Within PBEsol, Ga₂BP₃ in No. 44 is found to have a unit cell volume (12 atoms) of 202.4 Å³ and a volume per atom of 16.87 Å³.
Within BKS (force field), SiO₂ in No. 198 is found to have a unit cell volume of 337.2 Å³, a number of formula units Z of 8 and a volume per atom of 14.05 Å³.
Within PBE, TiOs3 in Pm-3m is found to have a unit cell volume (Z = 1) of 58.52 Å³.
orthorhombic ZnSiN₂ in No. 33 was studied in r2SCAN, where its unit cell volume equals 164.5 Å³ and its number of atoms in the cell equals 16.
CaHfB₂O₆ in No. 148 was studied in r2SCAN, where its unit cell volume (hexagonal axes) equals 336.3 Å³ and its number of formula units Z equals 3.
SnCdSTe in Pmn21 was studied in rev-vdW-DF2, where its unit cell volume (8 atoms) equals 245.8 Å³.
Within r2SCAN, CuNb3O8 in P-1 is found to have a unit cell volume of 331.2 Å³ and a number of formula units Z of 2.
Within PBEsol, Sc₃MgO in No. 63 is found to have a unit cell volume (20 atoms) of 358.8 Å³ and a volume per atom of 17.94 Å³.
Within r2SCAN, diamond cubic Si is found to have a unit cell volume (8 atoms) of 161.0 Å³.
InZn₂AgSe₄ in No. 7 was studied in r2SCAN+rVV10, where its unit cell volume equals 397.4 Å³ and its number of atoms in the cell equals 16.
Within HSE06, In₃PSb₂ in No. 123 is found to have a unit cell volume of 147.3 Å³ and a number of atoms in the cell of 6.
CrMn in No. 129 was studied in PBEsol, where its unit cell volume equals 43.14 Å³, its number of formula units Z equals 2 and its volume per atom equals 10.78 Å³.
SnGeSi₂O₈ in No. 65 was studied in r2SCAN, where its unit cell volume equals 220.4 Å³ and its number of formula units Z equals 2.
CuNbO3 in R-3c was studied in MACE-MPA-0 (machine-learned potential), where its unit cell volume (hexagonal axes) equals 347.3 Å³ and its number of formula units Z equals 6.
AuRh₃Mn₄ in No. 139 was studied in r2SCAN, where its unit cell volume equals 228.6 Å³ and its number of atoms in the cell equals 16.
RuBa₂N₄ in No. 62 was studied in r2SCAN+rVV10, where its unit cell volume (Z = 4) equals 496.7 Å³.
Within SevenNet-0 (machine-learned potential), In₂Zn₅Se₈ in No. 119 is found to have a unit cell volume (30 atoms) of 778.7 Å³.
Within SevenNet-0 (machine-learned potential), ordered Cd₀.₈₇₅Mg₀.₁₂₅S₀.₇₅Se₀.₂₅ in No. 156 is found to have a unit cell volume (16 atoms) of 428.9 Å³.
RhIrLa₂ in No. 225 was studied in rMS-RPBEl, where its unit cell volume equals 363.8 Å³ and its number of formula units Z equals 4.
SnAu₂La in No. 225 was studied in PBE, where its unit cell volume equals 383.3 Å³ and its number of atoms in the cell equals 16.
CdPbTeO6 in P312 was studied in PBEsol, where its unit cell volume equals 121.2 Å³ and its number of formula units Z equals 1.
TlAgHg2F8 in Pmmm was studied in r2SCAN, where its unit cell volume (Z = 1) equals 170.5 Å³.
Rb2PtCl4 in P4/mmm was studied in revPBE, where its unit cell volume (Z = 1) equals 262.0 Å³ and its volume per atom equals 37.42 Å³.
OsSbP in No. 31 was studied in PBEsol, where its unit cell volume equals 106.8 Å³ and its number of formula units Z equals 2.